[r²SCAN] CaNi₃Al₂ (P6/mmm): L* (CIELAB colour) = 81, CIELAB a* = 3, CIELAB yellow-blue coordinate b* = 19, colour coordinate C* (CIELAB) = 19
[r²SCAN] Y₄Zn₃Sn (R-3m): C11 = 128 GPa, C12 = 42.6 GPa, C13 = 32.5 GPa, C33 = 121 GPa, C44 = 33.4 GPa, C14 = -14.9 GPa
[r²SCAN] Ti4InSnC2 (P-6m2): modulus of rigidity (G) = 104 GPa, Young's modulus of elasticity = 251 GPa, Poisson's ratio (μ) = 0.21, ρ = 6.24 g/cm³, incompressibility K = 141 GPa, universal anisotropy factor AU = 0.02
[HSE06+BSE] InTaO4 (F-43m): electron–hole binding energy of the lowest direct excitonic state = 1.614 eV, lowest bright exciton energy = 4.534 eV, refractive index at λ = 589 nm from the Bethe–Salpeter equation = 1.665
[r²SCAN] BaY₂Si₃O₁₀ (P2₁/m): C44 = 28.6 GPa, C55 = 54.8 GPa, C66 = 52.1 GPa, C15 = -9.7 GPa, C25 = 11.6 GPa, C35 = -24.5 GPa
[r²SCAN] Gd4Au2O9 (Pbcn): ρ = 9.37 g/cm³, signed distance to the hull of all other phases (positive above) = 1 meV atom⁻¹, cohesive energy Ec = 5.85 eV per atom
[r²SCAN] Mg₅Pt (Pmma): real dielectric function ε1(633 nm) = -21, ε″(633 nm) = 9.5
[r²SCAN] ZrMn₂GeC (Cmcm): 4d-projected local density of states at the Fermi level per eV per zirconium atom = 0.47, 3d-projected local density of states at the Fermi level per eV per manganese atom = 0.59, 4s-projected local density of states at the Fermi level per eV per germanium atom = 0.012, 4p-projected local density of states at the Fermi level per eV per germanium atom = 0.15, 2p-projected local density of states at the Fermi level per eV per carbon atom = 0.14